First-principles data

When Tc5YSi (space group Amm2) is calculated with DFT-r2SCAN, the shear modulus is 41 GPa and the Young's modulus is 113 GPa.
We ran DFT-r2SCAN on AlPt3 (space group P4/mbm) and found that its shear modulus is 83.4 GPa, its Young's modulus is 224 GPa, its Poisson ratio is 0.35, its density is 17.2 g/cm³, its hydrostatic bulk modulus is 242 GPa and its universal anisotropy index is 0.30. In experiments on AlPt3 (phase not stated), the density is 17.453 g/cm³ (X-ray).
We ran r2SCAN+rVV10 on LiHC2O2 (space group P-1) and found that its shear modulus is 20 GPa and its Young's modulus is 53 GPa.
When Rh4ZnSi2 (space group P4/mmm) is calculated with DFT-r2SCAN, the shear modulus is 99 GPa and the Young's modulus is 260 GPa.
We ran r2SCAN+rVV10 on BiSb2As (space group R3m) and found that its shear modulus is 15.6 GPa, its Young's modulus is 40.0 GPa, its Poisson ratio is 0.28, its density is 7.11 g/cm³, its hydrostatic bulk modulus is 27.1 GPa and its universal anisotropy index is 1.4.
When antifluorite PbMg2 is calculated with DFT-r2SCAN, the shear modulus is 32.9 GPa, the Young's modulus is 78.3 GPa, the Poisson ratio is 0.19, the density is 5.33 g/cm³, the hydrostatic bulk modulus is 42.1 GPa and the universal anisotropy index is 0.08. Experimentally, it has a shear modulus of 28.4 GPa (Voigt average from measured stiffnesses), a Young's modulus of 68.2 GPa, a Poisson's ratio of 0.21, a density of 5.1 g/cm³ (antifluorite) and a bulk modulus of 38.6 GPa (Voigt average from measured stiffnesses).
We ran DFT-r2SCAN on Zn2RhSc (space group Pmmn) and found that its shear modulus is 35.2 GPa, its Young's modulus is 96.6 GPa, its Poisson ratio is 0.37, its density is 7.60 g/cm³, its hydrostatic bulk modulus is 124 GPa and its universal anisotropy index is 0.61.
We ran r2SCAN+rVV10 on CaSb (space group P6_3/mmc) and found that its shear modulus is 23.7 GPa, its Young's modulus is 60.0 GPa, its Poisson ratio is 0.27, its density is 4.20 g/cm³, its hydrostatic bulk modulus is 42.6 GPa and its universal anisotropy index is 0.51.
When KAg3Se2 (space group C2/m) is calculated with r2SCAN+rVV10, the shear modulus is 13 GPa and the Young's modulus is 36 GPa.
When AlBa3 (space group Cmcm) is calculated with DFT-r2SCAN, the shear modulus is 6.6 GPa, the Young's modulus is 16.6 GPa, the Poisson ratio is 0.26, the density is 3.56 g/cm³, the hydrostatic bulk modulus is 11.3 GPa and the universal anisotropy index is 0.68.
We ran DFT-r2SCAN on AlPdMg4 (space group I422) and found that its shear modulus is 17.5 GPa, its Young's modulus is 48.1 GPa, its Poisson ratio is 0.37, its density is 3.27 g/cm³, its hydrostatic bulk modulus is 62.5 GPa and its universal anisotropy index is 24.
We ran DFT-r2SCAN on Mg2NbN3 (space group Cmc21) and found that its shear modulus is 52 GPa and its Young's modulus is 137 GPa.
We ran DFT-r2SCAN on Al4Ga3V2 (space group C2/m) and found that its shear modulus is 62.9 GPa, its Young's modulus is 161 GPa, its Poisson ratio is 0.28, its density is 5.27 g/cm³, its hydrostatic bulk modulus is 120 GPa and its universal anisotropy index is 1.2.
We ran DFT-r2SCAN on CuFeCrS4 (space group P4122) and found that its shear modulus is 45.1 GPa, its Young's modulus is 117 GPa, its Poisson ratio is 0.30, its density is 4.33 g/cm³, its hydrostatic bulk modulus is 95.0 GPa and its universal anisotropy index is 0.03.
When BaAs2O6 (space group C2/c) is calculated with DFT-r2SCAN, the shear modulus is 36 GPa and the Young's modulus is 93 GPa.
We ran DFT-r2SCAN on Ni2CoMn3 (space group P4/mmm) and found that its shear modulus is 106 GPa and its Young's modulus is 264 GPa.
We ran r2SCAN+rVV10 on ordered CdSe0.5S0.5 (space group P3m1) and found that its shear modulus is 14.8 GPa, its Young's modulus is 41.0 GPa, its Poisson ratio is 0.38, its density is 5.23 g/cm³, its hydrostatic bulk modulus is 57.9 GPa and its universal anisotropy index is 0.23.
When Al3ZnIr4 (space group R-3m) is calculated with DFT-r2SCAN, the shear modulus is 135 GPa, the Young's modulus is 342 GPa, the Poisson ratio is 0.27, the density is 14.2 g/cm³, the hydrostatic bulk modulus is 248 GPa and the universal anisotropy index is 0.02.
When Cu4CaP2 (space group P4_2/mnm) is calculated with DFT-r2SCAN, the shear modulus is 61.6 GPa, the Young's modulus is 157 GPa, the Poisson ratio is 0.27, the density is 5.96 g/cm³, the hydrostatic bulk modulus is 115 GPa and the universal anisotropy index is 0.04.
We ran r2SCAN+rVV10 on SbS2 (space group Fd-3m) and found that its shear modulus is 19 GPa and its Young's modulus is 48 GPa.
We ran DFT-r2SCAN on InZr3C (space group Cmcm) and found that its shear modulus is 83.9 GPa, its Young's modulus is 207 GPa, its Poisson ratio is 0.23, its density is 6.94 g/cm³, its hydrostatic bulk modulus is 127 GPa and its universal anisotropy index is 0.17.
We ran DFT-r2SCAN on BiGaV6 (space group Pm-3) and found that its shear modulus is 73 GPa and its Young's modulus is 181 GPa.
We ran r2SCAN+U on Ru2CoBa3O9 (space group P-3m1) and found that its shear modulus is 77.2 GPa, its Young's modulus is 197 GPa, its Poisson ratio is 0.28, its density is 6.93 g/cm³, its hydrostatic bulk modulus is 149 GPa and its universal anisotropy index is 0.30.
When ordered TiGe0.5Si1.5 (space group C222_1) is calculated with DFT-r2SCAN, the shear modulus is 115 GPa and the Young's modulus is 271 GPa.
When half-Heusler CoMnSb is calculated with DFT-r2SCAN, the shear modulus is 61 GPa and the Young's modulus is 153 GPa.
When Sr2CuB2O6 (space group P2_1/c) is calculated with r2SCAN+U, the shear modulus is 33 GPa and the Young's modulus is 88 GPa.
We ran DFT-r2SCAN on NiFe2ScC (space group P4/mmm) and found that its shear modulus is 69.8 GPa, its Young's modulus is 182 GPa, its Poisson ratio is 0.31, its density is 6.41 g/cm³, its hydrostatic bulk modulus is 156 GPa and its universal anisotropy index is 0.73.
When MoCoP (space group Pnma) is calculated with DFT-r2SCAN, the shear modulus is 131 GPa and the Young's modulus is 338 GPa.
When SbSe (space group Imm2) is calculated with r2SCAN+rVV10, the shear modulus is 12.8 GPa, the Young's modulus is 33.1 GPa, the Poisson ratio is 0.30, the density is 5.67 g/cm³, the hydrostatic bulk modulus is 23.5 GPa and the universal anisotropy index is 13.
When Ga2Mg (space group Pbam) is calculated with DFT-r2SCAN, the shear modulus is 18.7 GPa, the Young's modulus is 50.8 GPa, the Poisson ratio is 0.36, the density is 4.91 g/cm³, the hydrostatic bulk modulus is 61.2 GPa and the universal anisotropy index is 5.7.
When Ga3Co2Mn (space group P-3m1) is calculated with DFT-r2SCAN, the shear modulus is 51.1 GPa and the Young's modulus is 138 GPa.
We ran DFT-r2SCAN on Sr2InTiS5 (space group Cmc21) and found that its shear modulus is 28.3 GPa, its Young's modulus is 71.1 GPa, its Poisson ratio is 0.26, its density is 3.95 g/cm³, its hydrostatic bulk modulus is 48.6 GPa and its universal anisotropy index is 0.26.